First-principles data

hexagonal Na3P(10-10) deposited on tetragonal Li2CN2(101) / r2SCAN+rVV10 / work of separation (WoS): 0.318 J/m² / shortest distance across the interface: 2.51 Å / interfacial dipole: 0.0152 eV
NaCHN4·H2O [#51] / r2SCAN+rVV10 and r2SCAN / frequency of the strongest IR mode: 3382 1/cm / integrated intensity of the strongest infrared absorption band: 2334 km/mol / total integrated IR intensity: 4421 km/mol / highest polar LO phonon frequency: 3451 1/cm